monoclinic Rb$_{2}$CO$_{3}$ (P2$_{1}$/c, #14), electron carriers by r²SCAN+SOC => Seebeck coefficient at 600 K (doping 1e+18 per cm³) -511 μV/K, Seebeck coefficient at 600 K (doping 1e+19 per cm³) -315 μV/K, Seebeck coefficient at 600 K (doping 1e+20 per cm³) -138 μV/K
NaDySe2 (R-3m), holes by hybrid DFT (HSE06) => Seebeck coefficient at 600 K (doping 1e+18 per cm³) 659 μV/K, Seebeck coefficient at 600 K (doping 1e+19 per cm³) 461 μV/K, Seebeck coefficient at 600 K (doping 1e+20 per cm³) 272 μV/K, Seebeck coefficient at 600 K (doping 1e+21 per cm³) 118 μV/K
Sr2Pd3P3 (Immm), holes by r²SCAN+SOC (remark: The undoped crystal's own electrons and holes change the coefficient by 10 μV/K or more up to 10²¹ per cm³ at 300 K, up to 10²¹ at 600 K and up to 10²¹ at 900 K, and the second set's often at heavier doping and lower temperature too. Those values, of which some even have their sign reversed, hang on the overlap, and on giving electrons and holes the same relaxation time. r2SCAN can close a real gap) => Seebeck coefficient at 600 K (doping 1e+19 per cm³) 0 μV/K, Seebeck coefficient at 600 K (doping 1e+21 per cm³) 0 μV/K
monoclinic Sr(SCN)$_{2}$ (C2/c, #15), holes by HSE06+SOC => Seebeck coefficient at 600 K (doping 1e+18 per cm³) 737 μV/K, Seebeck coefficient at 600 K (doping 1e+19 per cm³) 539 μV/K, Seebeck coefficient at 600 K (doping 1e+20 per cm³) 342 μV/K, Seebeck coefficient at 600 K (doping 1e+21 per cm³) 151 μV/K
trigonal ZrMo$_{2}$O$_{8}$ (P$\bar{3}$m1, #164), electron carriers by HSE06+SOC => Seebeck coefficient at 600 K (doping 1e+18 per cm³) -678 μV/K, Seebeck coefficient at 600 K (doping 1e+19 per cm³) -480 μV/K, Seebeck coefficient at 600 K (doping 1e+20 per cm³) -288 μV/K, Seebeck coefficient at 600 K (doping 1e+21 per cm³) -117 μV/K
hexagonal YAgO$_{2}$ (P6$_{3}$/mmc, #194), holes by r²SCAN+SOC => Seebeck coefficient at 600 K (doping 1e+18 per cm³) 845 μV/K, Seebeck coefficient at 600 K (doping 1e+19 per cm³) 647 μV/K, Seebeck coefficient at 600 K (doping 1e+20 per cm³) 448 μV/K, Seebeck coefficient at 600 K (doping 1e+21 per cm³) 248 μV/K
tetragonal Ga$_{2}$TeSe$_{4}$ (I4/m, #87), electron carriers by HSE06+SOC => Seebeck coefficient at 600 K (doping 1e+18 per cm³) -614 μV/K, Seebeck coefficient at 600 K (doping 1e+19 per cm³) -417 μV/K, Seebeck coefficient at 600 K (doping 1e+20 per cm³) -234 μV/K, Seebeck coefficient at 600 K (doping 1e+21 per cm³) -98 μV/K
SmH3 (P-3c1), holes by r²SCAN+SOC (remark: The undoped crystal's own electrons and holes change the coefficient by 10 μV/K or more up to 10¹⁸ per cm³ at 300 K, up to 10¹⁹ at 600 K and up to 10¹⁹ at 900 K, and the second set's often at heavier doping and lower temperature too. Those values hang on the gap, and on giving electrons and holes the same relaxation time. r2SCAN usually makes a gap too narrow. In the DFT code and without spin-orbit coupling, HSE06 gives these bands a gap of 0.43 eV) => Seebeck coefficient at 600 K (doping 1e+18 per cm³) 60 μV/K, Seebeck coefficient at 600 K (doping 1e+19 per cm³) 186 μV/K, Seebeck coefficient at 600 K (doping 1e+20 per cm³) 92 μV/K
hexagonal YPtAs (P6$_{3}$/mmc, #194), electron carriers by r²SCAN+SOC (remark: The undoped crystal's own electrons and holes change the coefficient by 10 μV/K or more up to 10²¹ per cm³ at 300 K, up to 10²¹ at 600 K and up to 10²¹ at 900 K, and the second set's often at heavier doping and lower temperature too. Those values hang on the overlap, and on giving electrons and holes the same relaxation time. r2SCAN can close a real gap) => Seebeck coefficient at 600 K (doping 1e+18 per cm³) -13 μV/K, Seebeck coefficient at 600 K (doping 1e+19 per cm³) -13 μV/K, Seebeck coefficient at 600 K (doping 1e+20 per cm³) -13 μV/K, Seebeck coefficient at 600 K (doping 1e+21 per cm³) -8 μV/K
ZrCoP (Pnma), electrons by r²SCAN+SOC (remark: The undoped crystal's own electrons and holes change the coefficient by 10 μV/K or more up to 10²⁰ per cm³ at 300 K, up to 10²¹ at 600 K and up to 10²¹ at 900 K, and the second set's often at heavier doping and lower temperature too. Those values hang on the overlap, and on giving electrons and holes the same relaxation time. r2SCAN can close a real gap. HSE06 gives these bands no gap) => Seebeck coefficient at 600 K (doping 1e+18 per cm³) -24 μV/K, Seebeck coefficient at 600 K (doping 1e+19 per cm³) -25 μV/K, Seebeck coefficient at 600 K (doping 1e+20 per cm³) -30 μV/K, Seebeck coefficient at 600 K (doping 1e+21 per cm³) -56 μV/K
tetragonal LiCa$_{2}$C$_{3}$H (P4/mbm, #127), electron carriers by HSE06+SOC => Seebeck coefficient at 600 K (doping 1e+18 per cm³) -650 μV/K, Seebeck coefficient at 600 K (doping 1e+19 per cm³) -452 μV/K, Seebeck coefficient at 600 K (doping 1e+20 per cm³) -256 μV/K, Seebeck coefficient at 600 K (doping 1e+21 per cm³) -93 μV/K
rhombohedral ZnAl$_{10}$O$_{16}$ (R3m, #160), electron carriers by r²SCAN+SOC => Seebeck coefficient at 600 K (doping 1e+18 per cm³) -468 μV/K, Seebeck coefficient at 600 K (doping 1e+19 per cm³) -274 μV/K, Seebeck coefficient at 600 K (doping 1e+20 per cm³) -107 μV/K
tr3-CaSi$_{2}$, electron carriers by r²SCAN+SOC (remark: The undoped crystal's own electrons and holes change the coefficient by 10 μV/K or more up to 10²¹ per cm³ at 300 K, up to 10²¹ at 600 K and up to 10²¹ at 900 K, and the second set's often at heavier doping and lower temperature too. Those values hang on the overlap, and on giving electrons and holes the same relaxation time. r2SCAN can close a real gap) => Seebeck coefficient at 600 K (doping 1e+18 per cm³) -53 μV/K, Seebeck coefficient at 600 K (doping 1e+19 per cm³) -53 μV/K, Seebeck coefficient at 600 K (doping 1e+20 per cm³) -55 μV/K, Seebeck coefficient at 600 K (doping 1e+21 per cm³) -59 μV/K
orthorhombic ordered ZrSe$_{0.5}$S$_{1.5}$ (Pmn2$_{1}$, #31), electron carriers by r²SCAN+SOC (remark: The undoped crystal's own electrons and holes change the coefficient by 10 μV/K or more up to 10¹⁸ per cm³ at 900 K, and the second set's often at heavier doping and lower temperature too. Those values hang on the gap, and on giving electrons and holes the same relaxation time. r2SCAN usually makes a gap too narrow. HSE06 gives these bands a gap of 1.45 eV) => Seebeck coefficient at 600 K (doping 1e+18 per cm³) -728 μV/K, Seebeck coefficient at 600 K (doping 1e+19 per cm³) -530 μV/K, Seebeck coefficient at 600 K (doping 1e+20 per cm³) -334 μV/K, Seebeck coefficient at 600 K (doping 1e+21 per cm³) -154 μV/K
monoclinic CsNa$_{2}$Be$_{6}$(BO$_{3}$)$_{5}$ (C2, #5), holes by r²SCAN+SOC (remark: The holes are so heavy that they may hop rather than move in bands, which the calculation assumes) => Seebeck coefficient at 600 K (doping 1e+18 per cm³) 804 μV/K, Seebeck coefficient at 600 K (doping 1e+19 per cm³) 606 μV/K, Seebeck coefficient at 600 K (doping 1e+20 per cm³) 408 μV/K, Seebeck coefficient at 600 K (doping 1e+21 per cm³) 209 μV/K
rhombohedral KHoS$_{2}$ (R$\bar{3}$m, #166), electron carriers by r²SCAN+SOC => Seebeck coefficient at 600 K (doping 1e+18 per cm³) -626 μV/K, Seebeck coefficient at 600 K (doping 1e+19 per cm³) -428 μV/K, Seebeck coefficient at 600 K (doping 1e+20 per cm³) -236 μV/K, Seebeck coefficient at 600 K (doping 1e+21 per cm³) -84 μV/K
CaAl4O7 (C2/c), holes by HSE06+SOC => Seebeck coefficient at 600 K (doping 1e+18 per cm³) 714 μV/K, Seebeck coefficient at 600 K (doping 1e+19 per cm³) 515 μV/K, Seebeck coefficient at 600 K (doping 1e+20 per cm³) 316 μV/K, Seebeck coefficient at 600 K (doping 1e+21 per cm³) 107 μV/K